{"formula": "CdAl2S4", "sg": "C2", "xc": "DFT-r2SCAN", "cell volume V [Å³]": 317.7, "number of formula units Z": 2}